Calculated properties

Calculations on CaCN2 (space group R-3m) (at 300 K) with r²SCAN yield a median free path (heat carriers) of 24 nm, a median speed (heat carriers) of 4.0 km/s and a median lifetime (heat carriers) of 5.6 ps.

With r²SCAN, we obtain for orthorhombic Zr₅Ti (space group Amm2) a states at the Fermi level of 0.80 per eV per atom.

Calculations on monoclinic Cd₅S₂Se₂Te (space group C2/m) with PET-OMAD-S (machine-learned potential) (remark: without LO-TO splitting) yield a top optical phonon of 232 cm-1.

With PBEsol+DMFT, we obtain for cubic TiIrCuIn (space group F4̄3m) a largest lasting moment of a d shell in the paramagnet of 0.183 μB, a largest instantaneous moment of a d shell of 1.579 μB and a mass enhancement of the quasiparticles of 1.115.

With HSE06 + SOC, we obtain for tetragonal CdIn₂GeAs₄ (space group I4̄2m) a undoped Seebeck coefficient with scattering by density of states (300 K) of -727 μV/K, a undoped Seebeck coefficient with scattering by density of states (600 K) of -344 μV/K and a undoped Seebeck coefficient with scattering by density of states (900 K) of -217 μV/K.

Calculations on cubic CrCu₃ (space group Pm3̄m) with LAK (remark: not the ground state) yield a volume of 13.2 Å³/atom.

Calculations on monoclinic YScO₂(O₂) (space group Cm) with r²SCAN yield an elastic constant (C46) of 10.8 GPa.

Calculations on the (104) surface of PdCu5Al2 (space group P4/mmm) with r²SCAN yield a work function of 4.74 eV.

Calculations on non-crystalline Zr₅₁Al₂₈Si₂₁ with r²SCAN (remark: a learned potential made the glass; this method failed its lab check) yield a total thermal conductivity (100 K) of 1.48 W/(m K), a total thermal conductivity (150 K) of 2.10 W/(m K), a total thermal conductivity (200 K) of 2.69 W/(m K), a total thermal conductivity (250 K) of 3.27 W/(m K), a total thermal conductivity (400 K) of 5.06 W/(m K) and a total thermal conductivity (500 K) of 6.26 W/(m K).

Calculations on monoclinic C₇H₇AsO₄ (space group P2₁/c) with r2SCAN+rVV10 yield an energy of formation of -0.47 eV/atom.

With r²SCAN, we obtain for tetragonal MnPd₅Ag₂ (space group I4/mmm) a colour CIELAB (L*) of 81, a colour CIELAB (a*) of 3, a colour CIELAB (b*) of 1 and a colour CIELAB (C*) of 3.

With r²SCAN, we obtain for Ba2SrOsO6 (space group I4/m) a Neel temperature of 61 K, a mean field temperature of 79 K and a magnon bandwidth of 31 meV.

Calculations on p-type conduction in rocksalt ZrC (space group Fm3̄m) with HSE06 + SOC yield a Seebeck coefficient at 900 K (doping 1e+18 per cm³) of -19 μV/K, a Seebeck coefficient at 900 K (doping 1e+19 per cm³) of -19 μV/K, a Seebeck coefficient at 900 K (doping 1e+20 per cm³) of -18 μV/K and a Seebeck coefficient at 900 K (doping 1e+21 per cm³) of -5 μV/K.

Calculations on orthorhombic MnFeB₂ (space group Amm2) with r²SCAN (remark: without LO-TO splitting) yield a top optical phonon of 792 cm-1.

Calculations on Sr2Al2SiO7 (space group Cmm2) with r²SCAN yield a volume of 13.5 Å³/atom.

Calculations on orthorhombic Ba₅Au₄ (space group Cmce) with Meep, on r2SCAN yield a wire-grid extinction ratio at 248 nm of 25.9 dB and a wire-grid transmittance at 248 nm of 44 %.

With r2SCAN+rVV10, we obtain for K3SnCl6 (space group R-3) an energy above hull of 49 meV/atom, a cohesive energy of 3.27 eV/atom, a density of 2.46 g/cm³ and a formation energy with spin-orbit coupling of -1.861 eV/atom.

With r2SCAN+rVV10, we obtain for In₂O₃-SnO₂-ZnO-WO₃ glass (29.6 mol% ZnO, 20.1 mol% WO₃ and 18.3 mol% In₂O₃, balance SnO₂) (remark: a learned potential made the glass) a density of 6.666 g/cm³, a Young's modulus of 101.422 GPa, a mean coordination of the cations of 5.419, a mean bond length of 2.053 Å and a formation energy of -1.854 eV/atom.

Calculations on tetragonal Sc₅MgPt₄ (space group P4/mmm) with r²SCAN yield a resistivity times mean free path along worst axis of 30.3 ×10⁻¹⁶ Ω m².

With r2SCAN+rVV10 with HSE06 band edges, we obtain for a vacancy on the Se sublattice in tetragonal MgCdSe₂ (space group P4̄m2) (remark: further charges may be stable) a transition level above valence band (+2/0) of 1.23 eV and a transition level below conduction band (+2/0) of 1.27 eV.

Calculations on Sr2NiTeO6 (space group Fm-3m) with GW (G0W0 from r2SCAN) yield a quasiparticle weight at valence top of 0.74 and a quasiparticle weight at conduction bottom of 0.82.

Calculations on monoclinic Na₂CuFeO₄ (space group P2/m) with HSE yield an energy of formation of -1.31 eV/atom.

With r2SCAN + SOC, we obtain for electrons in CuMg14AlO16 (space group Pmmm) a highest power factor over relaxation time (300 K) of 2.6 ×10¹⁰ W/(m K² s), a highest power factor over relaxation time (600 K) of 7.0 ×10¹⁰ W/(m K² s) and a highest power factor over relaxation time (900 K) of 13 ×10¹⁰ W/(m K² s).

With SevenNet-l3i5 (machine-learned potential), we obtain for Gd4PtHg2Ga (space group Pmmm) (-2.25% uniaxial strain along [010]) a volume of 24.9 Å³/atom.

With r²SCAN, we obtain for tetragonal Ti₂Ni₂PtCuAl₂ (space group P4̄m2) a resistivity times mean free path along worst axis of 13.4 ×10⁻¹⁶ Ω m².

With r2SCAN+U shifted to the HSE06 gap, we obtain for rhombohedral Mo₂O₃ (space group R3̄c) a refractive index at 589 nm (across c) of 2.67 and a refractive index at 589 nm (along c) of 2.72.

Calculations on TlAgSe (space group Pnma) with HSE yield a theoretical least direct gap of 1.23 eV, a theoretical band gap with spin-orbit coupling of 1.00 eV and a theoretical least direct gap with spin-orbit coupling of 1.09 eV.

With r²SCAN, we obtain for a dilute Ge dopant in cubic Ru₉Zn₇Sb₈ (space group Fm3̄m) (remark: it replaces Zn) a heat of solution at saturation of -0.26 eV and a change of volume of 1.3 Å³ per solute atom.

Calculations on tetragonal SnGe₂Si₁₃ (space group P4̄2m) with B1WC yield a theoretical band gap of 0.95 eV.

In experiments on CoBr2 (hexagonal, P-3m1), the ordered moment is 2.8 μB (for Co, neutron diffraction). Calculations on CoBr2 (space group Pna21) with r2SCAN+rVV10 yield a largest atomic moment of 2.45 μB, a magnetisation of 0.00 T and a lead of parallel spins over the best other order of -38 meV per magnetic atom.

With r²SCAN, we obtain for Cr12P7 (space group P-6) a mean Bader basin volume (Cr) of 10.3 Å³ and a mean Bader basin volume (P) of 16.8 Å³.

With r²SCAN, we obtain for orthorhombic MgAg₂Ga₃ (space group Pmc2₁) a mean Bader charge (Mg) of 1.56 e, a mean Bader charge (Ag) of -0.41 e and a mean Bader charge (Ga) of -0.25 e.